Calculated properties

## tetragonal Fe1 O6 Sc1 Te1 (space group P42nm, #102), T = 300 K
r2SCAN+U results
third- to second-order force ratio F_3/F_2 in percent at classical thermal displacements: 13
4ph percentage of the scattering rate of heat-carrying modes: 3
coherence contribution to lattice thermal conductivity in percent: 3

## monoclinic In2 Pd2 Rh1 Sn1 Y3 (space group Cm, #8), neutral Sn antisite on the In site (Sn_In), 27-atom simulation cell
LDA results
electronic density of states near the Fermi level (within about 0.4 eV): 0.624 states/eV per atom

## cubic intermetallic EuPd5 (space group F-43m, #216)
WC results
magnetic moment: 1.09 μB/atom

## Ba2MgZrS5 (space group Cmc21)
r2SCAN and r2SCAN+rVV10 results
high-frequency dielectric constant ε_∞: 5.62
ionic permittivity: 24.3
RI: 2.37
birefringence Δn: 0.236
reflectivity below the band gap: 0.165
α_el: 33.0 Å³ per formula unit